[vdW-DF3-opt1] tetraarsenic triselenide (As4Se3) (R-3m, No. 166) (remark: without LO-TO splitting): highest optical phonon frequency at Γ = 262 1/cm
[r2SCAN meta-GGA] Zr2Zn2Ga (P4/mbm): ε″ (interband, 0.5 eV) = 34, ε″ (interband, 0.75 eV) = 22, ε″ (interband, 1 eV) = 25, ε″ (interband, 1.25 eV) = 29, ε″ (interband, 1.5 eV) = 28, ε″ (interband, 2 eV) = 23
[PBEsol+DMFT] MnZnP2O7 (C2, No. 5): largest persistent d-electron local moment in the paramagnet = 4.865 μ_B, max. d-shell μ_inst = 4.879 μ_B
[r2SCAN meta-GGA] amorphous Ti50Cu29B21 (remark: a learned potential made the glass): specific mass = 5.66 g/cc
[r2SCAN meta-GGA] CsK5Ru2O9 (Pnma, No. 62): Cs 5p orbital occupancy per atom = 5.9, occupied Cs 5p band center relative to the valence band maximum = -8.92 eV, K 3p orbital occupancy per atom = 5.9, occupied K 3p band center relative to the valence band maximum = -13.25 eV, Ru 4d orbital occupancy per atom = 5.4, occupied Ru 4d band center relative to the valence band maximum = -5.66 eV
[r2SCAN meta-GGA] BaZnGa2Al (I-4m2, No. 119): shear modulus = 39.3 GPa, E-modulus = 95.5 GPa, Poisson coefficient = 0.21, volumetric mass density = 5.54 g/cc, incompressibility K = 55.7 GPa, A^U = 0.51
[PET-OMat-S (machine-learned potential)] Ba4Pt2AuZn (P-6m2): V/N = 40 Å3/atom
[r2SCAN meta-GGA] BaCa2P2 (P-3m1): calculated bandgap = 1.8 eV